Compound	Symmetry	Functional	Remark	Result
Li₄V₂(HPO₄)₃(PO₄)	P1	r2SCAN+U	-	volume of the conventional unit cell 293.8 Å³; number of formula units Z 1; volume per atom 10.13 Å³
Co2FeAl	I4/mmm	r²SCAN	-	conventional cell volume 363.2 Å³; number of formula units Z 8; volume per atom 11.35 Å³
pyrochlore Lu₂V₂O₇	-	MACE-MPA-0 (machine-learned potential)	-	cell volume V (Z = 8) 991.7 Å³; volume per atom 11.27 Å³
RbNbO₂S	P4mm	r2SCAN+rVV10	-	unit cell volume 97.60 Å³; number of formula units Z 1
clinoenstatite-type MgGeO₃	-	r2SCAN+rVV10	-	unit cell volume 430.4 Å³; number of atoms in the cell 40
AlB2N3	Cm	PET-OMAD-S (machine-learned potential)	-	cell volume V 103.8 Å³; number of atoms in the cell 12
Ba-Pt-Au-Zn compound Ba₆PtAu₂Zn	R3	r²SCAN	-	unit-cell volume (hexagonal axes, Z = 3) 1316 Å³
Sb	Pm3̄m	rSCAN	-	unit cell volume (1 atom) 29.59 Å³
ordered In₀.₈Ga₀.₂Sb	Imm2	HSE12s	-	cell volume V (20 atoms) 673.9 Å³; volume per atom 33.70 Å³
ordered Hf₀.₅Zr₀.₅O₂	Pmmn	PBEsol	-	cell volume V 132.2 Å³; number of atoms in the cell 12
LuPO₄	Cmcm	PBE	-	cell volume V 321.8 Å³; number of formula units Z 4; volume per atom 13.41 Å³
CdSnSTe	Pmm2	PBEsol	-	volume of the conventional unit cell 108.1 Å³; number of formula units Z 1; volume per atom 27.03 Å³
GeSn3O8	R3m	AM05	-	unit cell volume (hexagonal axes, 36 atoms) 982.0 Å³
Ga₂Al₂N₃P	Cm	PBEsol	-	cell volume (16 atoms) 208.6 Å³
BaIr2Si	P4mm	r²SCAN	-	volume of the unit cell (4 atoms) 91.08 Å³
Ta-W-Ti compound TaW₂Ti	Imm2	MACE-MPA-0 (machine-learned potential)	-	volume of the conventional unit cell 133.1 Å³; number of atoms in the cell 8
LiScTi3O8	R3m	r²SCAN	-	volume of the unit cell (hexagonal axes) 459.8 Å³; number of atoms in the cell 39; volume per atom 11.79 Å³
Ca2Al3Ga5	P2	r2SCAN+SOC	-	unit cell volume 202.8 Å³; number of atoms in the cell 10
ordered CuAl₀.₅Ga₀.₅Cl₄	C2	HSE06	-	cell volume 674.5 Å³; number of atoms in the cell 24
Si₂O₃ClF	R3m	r2SCAN+rVV10	-	conventional cell volume (hexagonal axes, Z = 3) 347.8 Å³; volume per atom 16.56 Å³
lead ruthenium iron oxide (Pb₂RuFeO₆)	Fm3̄m	PBE	not the ground state	cell volume (Z = 4) 505.4 Å³
Mg₂SiO₄	Cmc2₁	rigid-ion Morse (force field)	-	unit-cell volume 255.4 Å³; number of atoms in the cell 28; volume per atom 9.123 Å³
YTeO₄F	C2/m	r²SCAN	-	conventional cell volume 450.5 Å³; number of formula units Z 4
La6CuGa	I4/mmm	r²SCAN	-	cell volume (16 atoms) 506.6 Å³
BN	F4̄3m	PBEsol	-	unit cell volume (8 atoms) 46.88 Å³
copper silicide (Cu₃Si)	Pmm2	r²SCAN	-	volume of the unit cell (4 atoms) 46.76 Å³
mercury telluride (HgTe)	Cm	r²SCAN	-	unit cell volume 427.4 Å³; number of atoms in the cell 12
NiTeSe	P3m1	r²SCAN	-	volume of the conventional unit cell 62.25 Å³; number of formula units Z 1
titanium tantalum silicide (TiTaSi₄)	F222	PBEsol	-	unit cell volume 337.1 Å³; number of formula units Z 4
RbCdP	P-6m2	PBEsol	-	unit-cell volume 88.34 Å³; number of atoms in the cell 3
cesium tantalum iodide (CsTaI₆)	C2/m	r²SCAN	-	cell volume V 784.4 Å³; number of formula units Z 2
Ba2Bi2O2Se3	C2/m	PBEsol	-	cell volume (18 atoms) 465.1 Å³